{"formula": "TaNi6Sn", "sg": "P4/mmm, #123", "xc": "r²SCAN", "imaginary part of the interband dielectric function at 3 eV": 18, "imaginary part of the interband dielectric function at 5 eV": 9.0}
{"formula": "Y6SnSb2Te3", "sg": "C2/m, #12", "xc": "r2SCAN+rVV10", "imaginary part of the interband dielectric function at 0.5 eV": 1.5, "imaginary part of the interband dielectric function at 0.75 eV": 0.83, "imaginary part of the interband dielectric function at 1 eV": 2.2, "imaginary part of the interband dielectric function at 1.25 eV": 4.4, "imaginary part of the interband dielectric function at 1.5 eV": 5.6, "imaginary part of the interband dielectric function at 2 eV": 8.2}
{"formula": "RuRh3In4", "sg": "P4/mmm", "xc": "r²SCAN", "imaginary part of the interband dielectric function at 0.5 eV": 36, "imaginary part of the interband dielectric function at 0.75 eV": 28, "imaginary part of the interband dielectric function at 1 eV": 26, "imaginary part of the interband dielectric function at 1.25 eV": 24, "imaginary part of the interband dielectric function at 1.5 eV": 19, "imaginary part of the interband dielectric function at 2 eV": 16}
{"formula": "Pt12Ga3Sn", "sg": "P4/mmm, #123", "xc": "r²SCAN", "imaginary part of the interband dielectric function at 0.5 eV": 17, "imaginary part of the interband dielectric function at 0.75 eV": 18, "imaginary part of the interband dielectric function at 1 eV": 27, "imaginary part of the interband dielectric function at 1.25 eV": 30, "imaginary part of the interband dielectric function at 1.5 eV": 32, "imaginary part of the interband dielectric function at 2 eV": 47}
{"formula": "PdGa3", "sg": "Cmcm, #63", "xc": "r²SCAN", "imaginary part of the interband dielectric function at 3 eV": 16, "imaginary part of the interband dielectric function at 5 eV": 6.6}
{"formula": "Sc2Rh5InB2", "sg": "P4/mbm", "xc": "r²SCAN", "imaginary part of the interband dielectric function at 3 eV": 14, "imaginary part of the interband dielectric function at 5 eV": 11}
{"formula": "Cs2KAg2F7", "sg": "I4/mmm, #139", "xc": "r²SCAN", "imaginary part of the interband dielectric function at 3 eV": 0.04, "imaginary part of the interband dielectric function at 5 eV": 0.02}
{"formula": "Fe3Co4Ge2", "sg": "P-3m1, #164", "xc": "r²SCAN", "imaginary part of the interband dielectric function at 0.5 eV": 30, "imaginary part of the interband dielectric function at 0.75 eV": 27, "imaginary part of the interband dielectric function at 1 eV": 20, "imaginary part of the interband dielectric function at 1.25 eV": 12, "imaginary part of the interband dielectric function at 1.5 eV": 14, "imaginary part of the interband dielectric function at 2 eV": 23}
{"formula": "ε-Au3In", "xc": "r²SCAN", "imaginary part of the interband dielectric function at 0.5 eV": 33, "imaginary part of the interband dielectric function at 0.75 eV": 23, "imaginary part of the interband dielectric function at 1 eV": 17, "imaginary part of the interband dielectric function at 1.25 eV": 8.3, "imaginary part of the interband dielectric function at 1.5 eV": 6.2, "imaginary part of the interband dielectric function at 2 eV": 10}
{"formula": "Ni2ZrSi", "sg": "Cmcm, #63", "xc": "r²SCAN", "imaginary part of the interband dielectric function at 3 eV": 14, "imaginary part of the interband dielectric function at 5 eV": 8.8}
{"formula": "Tl2Ni2O5", "sg": "P4/mmm, #123", "xc": "r2SCAN+U", "imaginary part of the interband dielectric function at 0.5 eV": 2.6, "imaginary part of the interband dielectric function at 0.75 eV": 3.8, "imaginary part of the interband dielectric function at 1 eV": 2.7, "imaginary part of the interband dielectric function at 1.25 eV": 4.3, "imaginary part of the interband dielectric function at 1.5 eV": 5.6, "imaginary part of the interband dielectric function at 2 eV": 4.5}
{"formula": "Ba2CuAu6Si", "sg": "R-3m, #166", "xc": "r²SCAN", "imaginary part of the interband dielectric function at 3 eV": 7.6, "imaginary part of the interband dielectric function at 5 eV": 5.3}
{"formula": "CaYCu2", "sg": "P4/mmm, #123", "xc": "r²SCAN", "imaginary part of the interband dielectric function at 3 eV": 7.5, "imaginary part of the interband dielectric function at 5 eV": 5.1}
{"formula": "HfZn2Ga5", "sg": "C2/m, #12", "xc": "r²SCAN", "imaginary part of the interband dielectric function at 0.5 eV": 55, "imaginary part of the interband dielectric function at 0.75 eV": 51, "imaginary part of the interband dielectric function at 1 eV": 44, "imaginary part of the interband dielectric function at 1.25 eV": 47, "imaginary part of the interband dielectric function at 1.5 eV": 49, "imaginary part of the interband dielectric function at 2 eV": 37}
{"formula": "MnCo2NiN", "sg": "P4/mmm, #123", "xc": "r²SCAN", "imaginary part of the interband dielectric function at 3 eV": 13, "imaginary part of the interband dielectric function at 5 eV": 7.9}
{"formula": "Fe3Pt", "sg": "I4/mmm, #139", "xc": "r²SCAN", "imaginary part of the interband dielectric function at 3 eV": 13, "imaginary part of the interband dielectric function at 5 eV": 6.2}